DFT results

## AuV2S4 in Cm
r²SCAN+rVV10 results
magnetic moment: 0.00 μB per formula unit

## MgCoNi6H2 in Fm-3m
r²SCAN results
magnetic moment: 4.54 μB per formula unit

## L12 Pt₃Ni
GGA-PBEsol results
remark: doubtful; other calculations of this phase find no net moment
magnetic moment: 1.24 μB per formula unit

## Rh₂CoGe in I4/mmm, tetragonal
LDA results
magnetic moment: 1.91 μB per formula unit